DFT results

Calculations on the (100) monoclinic YSbF8 surface (P21/m, no. 11) (F-terminated, with half a layer of F and Sb beneath) with r2SCAN yield a mean of the two principal surface stresses (tension positive) of 0.4 N/m.
With PET-MAD-S 1.6 (machine-learned potential), we obtain for monoclinic Mg2NaInSe4 (magnesium sodium indium selenide) (Cm, no. 8) a ΔE_f of -1.19 eV atom⁻¹.
Calculations on orthorhombic FeNb2O6 (iron niobium oxide) (Pbcn, no. 60) with r2SCAN+U yield a theoretical band gap of 1.90 eV. When it is measured, the optical gap is 2.08 eV (columbite, Fe2+ to Nb5+ charge-transfer transition).
With Boltzmann equation in the hybrid HSE06, we obtain for orthorhombic KCuZrSe3 (potassium copper zirconium selenide) (Cmcm, no. 63) a coherence (tunnelling) conductivity normalised to total κ_L at 300 K (HSE06 + BTE) of 16.41 %, a lattice thermal conductivity anisotropy ratio κ_max/κ_min at 300 K (BTE, HSE06) of 4.42, a smallest principal value of the HSE06 BTE lattice thermal conductivity tensor at 300 K of 0.44 W/(m·K), a phonon ⟨Γ/ω⟩ at 300 K (HSE06, BTE) of 5.31 % and a Tr(κ_ph)/3 at 300 K at the HSE06 level of 1.4 W/(m·K).
Calculations on a vanadium-for-Pt substitution in tetragonal BaSm2PtO5 (barium samarium platinum oxide) (P4/mbm, no. 127) with r2SCAN with HSE06 band edges (remark: 4f levels left out) yield a double donor level (+1/+2) above E_v of 1.11 eV, a double donor level (+1/+2) below E_c of 2.79 eV, a donor level (0/+1) above E_v of 2.27 eV, a donor level (0/+1) below E_c of 1.62 eV, a transition level (-2/0) above E_v of 3.22 eV and a transition level (-2/0) below E_c of 0.68 eV.
With r2SCAN+rVV10, we obtain for orthorhombic MnSe2 (manganese selenide) (Cmce, no. 64) an imaginary part of the interband dielectric function at 0.5 eV of 5.4, an imaginary part of the interband dielectric function at 0.75 eV of 9.9, an imaginary part of the interband dielectric function at 1 eV of 21, an imaginary part of the interband dielectric function at 1.25 eV of 23, an imaginary part of the interband dielectric function at 1.5 eV of 17 and an imaginary part of the interband dielectric function at 2 eV of 13.
With r2SCAN, we obtain for an electron trapped by its own lattice distortion in monoclinic Ca9CdO10 (calcium cadmium oxide) (C2/m, no. 12) a polaron binding energy of 0.52 eV, a depth of the level below the bottom of the conduction band of 1.74 eV and an energy cost of the lattice distortion of 1.22 eV.
Calculations on monoclinic Na3Sm2YS6 (sodium samarium yttrium sulfide) (C2/m, no. 12) with r2SCAN shifted to the HSE06 gap yield a refractive index at 589 nm normal to the ab plane of 2.23, a real part of the refractive index for E ∥ a at 589 nm of 2.38 and a refractive index n_b at 589 nm of 2.38.
Calculations on Ba2IrO6 (P63mc) with r2SCAN yield a B_0 of 76 GPa.
With r2SCAN shifted to the HSE06 gap, we obtain for orthoenstatite-type MgGeO3 a photon energy at which the direct absorption coefficient reaches 1 μm⁻¹ of 5.20 eV, a theoretical absorption edge offset above E_g of 0.21 eV, a photon energy at which the direct absorption coefficient reaches 10 μm⁻¹ of 6.09 eV, an absorption coefficient at 589 nm from direct transitions of 0.00 per μm and a limiting efficiency of a 0.5-micrometre-thick solar cell based on the direct absorption spectrum of 0.0 %.
Calculations on TaRhCoZn (F-43m) with PET-OMat-S (machine-learned potential) (remark: doubtful: the cell is unstable against strain in DFT) yield a longitudinal wave speed c_L in a polycrystal of 4.698 km/s, a v_t (polycrystal) of 2.067 km/s and a Θ_D (elastic) of 287.6 K.
With r2SCAN, we obtain for rhombohedral La-Pd-Au compound La2Pd15Au2 (R-3m, no. 166) a plasma frequency of 2.87 eV, a root-mean-square Fermi velocity of 2.22 ×10⁵ m/s, a ρ_0λ product of 15.9 ×10⁻¹⁶ Ω m², a smallest principal plasma frequency of 2.73 eV, an ω_p,max of 2.94 eV and a ρ_0λ along the best axis of 15.5 ×10⁻¹⁶ Ω m².
Calculations on GaSiS (R-3m) with r2SCAN+rVV10 yield an interlayer slip barrier per unit area of 1.70 meV/Å² and an energy barrier for interlayer sliding at the more resistant gap if two exist of 1.70 meV/Å².
With r2SCAN, we obtain for monoclinic Ag-Zn-Ga compound Ag8Zn2Ga (C2/m, no. 12) a plasma frequency of 7.42 eV, a root-mean-square Fermi velocity of 11.8 ×10⁵ m/s, a ρ_0λ product of 10.9 ×10⁻¹⁶ Ω m², a smallest principal plasma frequency of 6.97 eV, an ω_p,max of 7.87 eV and a ρ_0λ along the best axis of 9.78 ×10⁻¹⁶ Ω m².
Calculations on the (211) cubic Cu(NH3)Cl surface (I213, no. 199) with r2SCAN+rVV10 yield a surface energy per unit area of 0.23 J/m^2.
Calculations on Ti4Pt3NiGe4 (R3m) with PET-OMat-S (machine-learned potential) yield a cell volume per atom of 17.3 Å³/atom.